DFT results

Crystal & Space group & System & Theory & Remark & Result \\
\hline
YScZnIn & F-43m & (110) surface, 7.5 Å film & r2SCAN meta-GGA & - & DOS within ~0.2 eV of E$_F$ 0.942 states/eV per atom \\
trigonal Pt$_2$Al$_3$ & #164 & - & HSE06 hybrid DFT & - & DOS within ~0.2 eV of E$_F$ 0.151 states/eV per atom \\
cubic PtGe$_2$ & #225 & lattice parameters set to PtSn$_2$ values & WC & - & DOS within ~0.2 eV of E$_F$ 0.564 states/eV per atom; avg. Fermi velocity v$_F$ 6.956 10⁵ m/s \\
tetragonal Au$_5$Zn$_4$Ge & #123 & under 4 GPa & rev-vdW-DF2 & - & DOS within ~0.2 eV of E$_F$ 0.228 states/eV per atom \\
monoclinic Sr$_4$PtPd & #12 & - & HISS & - & DOS within ~0.2 eV of E$_F$ 0.299 states/eV per atom \\
La3In2Ge & P-3m1 & - & r²SCAN+SOC & - & DOS within ~0.2 eV of E$_F$ 0.487 states/eV per atom \\
W3Mo & Cmmm & - & DFT-LDA & - & DOS within ~0.2 eV of E$_F$ 0.527 states/eV per atom; avg. Fermi velocity v$_F$ 7.260 10⁵ m/s \\
rhombohedral InAl$_3$N$_3$As & #160 & -0.75% equibiaxial strain in (0001) & HSE06 hybrid DFT & - & DOS within ~0.2 eV of E$_F$ 0.071 states/eV per atom; energy relative to the unstrained structure 1.393 meV/atom; average in-plane stress (tensile positive) -2.151 GPa \\
ZrPt6Cu & P4/mmm & at 8 GPa & vdW-DF-C09 & - & DOS within ~0.2 eV of E$_F$ 0.836 states/eV per atom \\
hexagonal MoAs & #187 & - & vdW-DF-cx & - & DOS within ~0.2 eV of E$_F$ 0.469 states/eV per atom; avg. Fermi velocity v$_F$ 5.356 10⁵ m/s \\
hexagonal Y$_3$Pt$_2$AuZn$_3$ (10$\bar{1}$0) surface & #189 & t$_{film}$ = 18.9 Å & r2SCAN meta-GGA & - & DOS within ~0.2 eV of E$_F$ 0.660 states/eV per atom \\
Ti2PtRhCu2Al2 & P-4m2 & - & SCAN & doubtful: the average over energy may be far from the value at the Fermi level itself, and can even change the other way & DOS within ~0.2 eV of E$_F$ 0.595 states/eV per atom \\